According to r²SCAN+rVV10, a tetragonal zirconium dihydride (101)/cubic cadmium fluoride (110) stack, fit 3 (remark: this method failed a lab check: work of separation) has a work of separation of 1.76 J m⁻². At the r²SCAN+rVV10 level, an orthorhombic yttrium monosilicide (111)/palmierite-type strontium orthovanadate (01-15) stack (remark: this method failed a lab check: work of separation) shows a work of separation of 1.22 J m⁻².